Q: What does r2SCAN+U give for Co3(P2O7)2 in P21/c?
A: The bulk modulus is 67 GPa.

Task: estimate the r2SCAN meta-GGA result for Fe5Pd7 in P4/mmm, No. 123.
Answer: formation energy -0.13 eV per atom

Q: What does r2SCAN+U+rVV10 shifted to the HSE06 gap give for RbCoAlCl6 in C2, No. 5?
A: The refractive index at long wavelengths is 1.68, the electronic permittivity is 2.81, the refractive index at 589 nm is 1.70, the birefringence at long wavelengths is 0.017, the birefringence at 589 nm is 0.019 and the Abbe number is 45.

Task: estimate the r2SCAN+rVV10 result for Cs2SiSe3 in C2/m, No. 12.
Answer: elastic constant (C11) 29.1 GPa, elastic constant (C12) 4.6 GPa, elastic constant (C13) 12.0 GPa, elastic constant (C22) 38.6 GPa, elastic constant (C23) 7.4 GPa and elastic constant (C33) 37.5 GPa

Task: estimate the MACE-MPA-0 (machine-learned potential) result for Rh2Co3PtAl2 in Pmmm, No. 47 (remark: without LO-TO splitting).
Answer: highest zone-center phonon frequency 300 cm⁻¹

Q: What does HSE06 hybrid DFT give for a bismuth atom occupying a tin lattice site (site 2 of 3) in MgSn5Te6 in C2/m, No. 12 (substitution level 1/15)?
A: The computed widest gap near the Fermi level is 0.422 eV and the computed gap between filled and empty levels is 0.000 eV.

Task: estimate the r2SCAN meta-GGA result for TaGa2 in Cmmm, No. 65.
Answer: width of the hyperbolic range of photon energy 0.00 eV, chroma C* 5, lightness L* 77, redness a* 0.00, yellowness b* 5 and least plasma energy over polarisations 4.11 eV

Task: estimate the HSE06 hybrid DFT result for C16H12CdN6S4 in P21/c.
Answer: computed band gap 2.10 eV